First-principles data

According to r2SCAN+rVV10, ZrN(100)/TiO2(100) [P42/mnm] has a shortest nearest-neighbor distance across the interface of 2.10 Å and an interfacial dipole of -3.41 eV. At the r2SCAN+U level, the strontium manganese iron oxide Sr3MnFeO7 (No. 107) shows a G-modulus of 88.4 GPa, a Young's modulus of elasticity of 220 GPa, a Poisson's coefficient ν of 0.25, a ρ of 5.48 g/cm³, a bulk modulus (K) of 145 GPa and a universal anisotropy of 0.05. According to r²SCAN, CoPd2 (C2/m) has a single-crystal elastic constant C11 of 243 GPa, a single-crystal elastic constant C12 of 130 GPa, a single-crystal elastic constant C13 of 146 GPa, a single-crystal elastic constant C22 of 269 GPa, a single-crystal elastic constant C23 of 145 GPa and a single-crystal elastic constant C33 of 235 GPa. At the r²SCAN level, the titanium rhodium germanide Ti3RhGe2 (No. 71) shows a Rh-site V_zz of -7.89 ×10²¹ V/m², a η of the EFG at Rh of 0.25, a Ge-site V_zz of -4.71 ×10²¹ V/m², a η of the EFG at Ge of 0.97, a magnitude of the Ge quadrupole coupling constant of 22.3 MHz and a highest Ge NQR frequency of 3.42 MHz.